DFT results

With r2SCAN, we obtain for Au$_{3}$Sn$_{4}$ (C2/m) a unit cell volume of 336.1 Å³ and a number of formula units Z of 2.
With rVV10, we obtain for HfBi (P63/mmc) a unit cell volume of 219.6 Å³ and a number of formula units Z of 4.
With r2SCAN+rVV10, we obtain for KIBr$_{4}$ (I4/mcm) a unit cell volume (Z = 4) of 857.3 Å³.
Calculations on B2 MgAu (Pm$\bar{3}$m) with r2SCAN yield a unit cell volume of 35.00 Å³, a number of atoms in the cell of 2 and a volume per atom of 17.50 Å³.
With r2SCAN, we obtain for SrCr$_{3}$Ga$_{5}$ (P$\bar{3}$m1) a unit cell volume of 331.4 Å³, a number of formula units Z of 2 and a volume per atom of 18.41 Å³.
With PBE, we obtain for L11 PtCu (R-3m) a unit cell volume (hexagonal axes, Z = 3) of 84.54 Å³.
Calculations on Dy$_{2}$S$_{3}$ (Pnma) with revPBE yield a unit cell volume of 442.4 Å³ and a number of atoms in the cell of 20.
Calculations on K$_{2}$BiScTe$_{4}$ (P2/m) with r2SCAN+rVV10 yield a unit cell volume of 274.2 Å³ and a number of formula units Z of 1.
With PBEsol, we obtain for HfIr5Al4 (P4/mmm) a unit cell volume of 140.7 Å³, a number of formula units Z of 1 and a volume per atom of 14.07 Å³.
With r2SCAN+U, we obtain for Tl$_{2}$NiMnO$_{6}$ (R3) a unit cell volume (hexagonal axes) of 335.4 Å³ and a number of atoms in the cell of 30.
With PBE, we obtain for Sc$_{2}$GaN$_{3}$ (P$\bar{3}$m1) a unit cell volume of 65.66 Å³ and a number of atoms in the cell of 6.
Calculations on Cu2MgV2O8 (P-1) with r2SCAN+U yield a unit cell volume (13 atoms) of 153.8 Å³.
With r2SCAN+rVV10, we obtain for IrBrCl$_{2}$ (C2/m) a unit cell volume of 374.9 Å³ and a number of formula units Z of 4.
With PET-OMAD-S (machine-learned potential), we obtain for NbPdSi (Pnma) a unit cell volume (12 atoms) of 177.4 Å³ and a volume per atom of 14.79 Å³.
Calculations on In$_{2}$Ga$_{2}$As$_{3}$Sb (Amm2) with WC yield a unit cell volume of 431.1 Å³ and a number of formula units Z of 2.
With r2SCAN, we obtain for Rh3PaH (Pm-3m) a unit cell volume (Z = 1) of 67.45 Å³.
Calculations on Hf$_{3}$WO$_{8}$ (Amm2) with PBEsol yield a unit cell volume of 252.2 Å³, a number of atoms in the cell of 24 and a volume per atom of 10.51 Å³.
Calculations on epsilon-TiH2 (I4/mmm) with vdW-DF2 yield a unit cell volume (Z = 2) of 45.87 Å³.
With r2SCAN, we obtain for NaGa$_{3}$Si$_{2}$N$_{6}$ (P31m) a unit cell volume of 131.4 Å³, a number of atoms in the cell of 12 and a volume per atom of 10.95 Å³.
Calculations on Cd3HgSe4 (R3m) with PBEsol yield a unit cell volume (hexagonal axes) of 679.5 Å³, a number of formula units Z of 3 and a volume per atom of 28.31 Å³.
Calculations on Ni$_{2}$InAl (Fm$\bar{3}$m) with r2SCAN yield a unit cell volume of 215.7 Å³ and a number of formula units Z of 4.
With r2SCAN, we obtain for Zr$_{4}$MoGa$_{3}$ (I4/mcm) a unit cell volume of 599.7 Å³ and a number of formula units Z of 4.
With MACE-MPA-0+D3(BJ) (machine-learned potential), we obtain for BiCrO$_{3}$ (R32) a unit cell volume (hexagonal axes) of 395.0 Å³, a number of atoms in the cell of 30 and a volume per atom of 13.17 Å³.
Calculations on CdHg$_{5}$Te$_{6}$ (P3m1) with PET-OMAD-S (machine-learned potential) yield a unit cell volume of 415.1 Å³ and a number of atoms in the cell of 12.